First-principles data

When CuS3Br (Pmna) is calculated with r2SCAN + spin-orbit coupling, the valence spin splitting is 0.00 meV, the valence spin splitting coefficient α is 0.00 eV Å, the conduction spin splitting is 0.00 meV and the conduction spin splitting coefficient α is 0.00 eV Å. We ran r2SCAN + spin-orbit coupling on Na2NiRh2S6 (C2/m) and found that its valence spin splitting is 0.00 meV, its valence spin splitting coefficient α is 0.00 eV Å, its conduction spin splitting is 0.00 meV and its conduction spin splitting coefficient α is 0.00 eV Å.